DFT results

At the DFT (r2SCAN) level, V2MnFe [P4/mmm] shows a reflectance (λ = 450 nm) of 51 %, a reflectance (λ = 550 nm) of 48 %, a reflectance (λ = 633 nm) of 48 % and a reflectance (λ = 650 nm) of 48 %.
At the DFT (r2SCAN) level, Pd8Cu2Se [Immm] shows a reflectance (λ = 450 nm) of 56 %, a reflectance (λ = 550 nm) of 58 %, a reflectance (λ = 633 nm) of 60 % and a reflectance (λ = 650 nm) of 61 %.